First-principles data

[r2SCAN, quasi-harmonic to first order] Al2GeTe in I-42d: r²SCAN orientation-averaged coefficient of linear thermal expansion at room temperature = 6.4 ppm/°C, r2SCAN average linear TEC in the range 300–1000 K = 7.1 ppm/°C, r2SCAN Grüneisen parameter γ at room temperature = 0.75, thermal pressure coefficient αK_T at room temperature calculated with r²SCAN = 1.05 MPa/K